DFT results

Cs2CuCl4 (space group Pnma) was studied in PBE, where its unit cell volume equals 985.3 Å³, its number of atoms in the cell equals 28 and its volume per atom equals 35.19 Å³.